Simulation summary

[r2SCAN] BeHg2ZnTe4 (No. 160), biaxially strained by -1.2% in the (10-10) plane: lowest optical phonon at the zone centre (negative if imaginary) = 15.08 cm⁻¹
[r²SCAN with spin–orbit coupling] SrMgSn(PO4)2 (No. 2): valence spin splitting = 0.00 meV, valence spin splitting coefficient α = 0.00 eV Å, conduction spin splitting = 0.00 meV, conduction spin splitting coefficient α = 0.00 eV Å
[r²SCAN with HSE06 band edges] Zn2Si2SbAs3 (No. 5), Fe substituting for Zn, growth conditions most conducive to defect formation: formation energy with Fermi level in mid gap = 1.71 eV
[r²SCAN+rVV10] In4SbSe3 (No. 139), (112) facet: surface energy = 0.44 J/m²
[Boltzmann equation in r²SCAN+rVV10] CuCdMnPtO6 (No. 51), temperature: 300 (remark: without scattering by spins): mean lattice thermal conductivity at 300 K by the Boltzmann equation in r2SCAN = 18.55 W/(m K), lattice thermal conductivity in r2SCAN with dispersion forces at 300 K in the worst direction = 11.88 W/(m K), ratio of the lattice thermal conductivity in r2SCAN with dispersion forces at 300 K in the best direction to that in the worst = 2.4
[r2SCAN] Sc2HfIr3Ge3 (No. 38): shear modulus = 96.4 GPa, Young's modulus = 247 GPa, Poisson ratio = 0.28, density = 12 g/cm³, hydrostatic bulk modulus = 187 GPa, universal anisotropy index = 0.03
[r2SCAN] Hf2TiZn (No. 123): states at the Fermi level per eV per atom of its element (Hf 5d) = 0.84, states at the Fermi level per eV per atom of its element (Ti 3d) = 0.99, states at the Fermi level per eV per atom of its element (Zn 3d) = 0.015
[r²SCAN with spin–orbit coupling] La2S3 (No. 167): r2SCAN gap with the coupling = 3.06 eV; vs experiment: La2S3 (phase not stated): band gap = 2.8 eV
[HSE06] MgThSe3 (Cmcm): theoretical band gap = 1.51 eV
[r2SCAN] Mg2Rh4In2B (No. 139): mean Bader charge (Mg) = 1.60 e, mean Bader charge (Rh) = -0.96 e, mean Bader charge (In) = 0.41 e, mean Bader charge (B) = -0.18 e
[r2SCAN] BaCuF4 (No. 36), (110) facet, terminated by F over Ba: surface energy = 0.55 J/m²
[r²SCAN+rVV10] Cs2HgZrSe4 (No. 70): electrons per atom (filled shells, Cs 5p) = 6.0, band centre from the valence band top (filled shells, Cs 5p) = -7.72 eV, electrons per atom (filled shells, Hg 5d) = 9.9, band centre from the valence band top (filled shells, Hg 5d) = -6.30 eV, electrons per atom (filled shells, Zr 4d) = 2.9, electrons per atom (filled shells, Se 4p) = 4.8